First-principles data

compound; space group; theory; Tc for a Coulomb pseudopotential of 0.10 with 4f moments neglected [K]; Tc for a Coulomb pseudopotential of 0.16 with 4f moments neglected [K]
SmNiGe₃; Cmmm; r2SCAN; 0.82; 0.15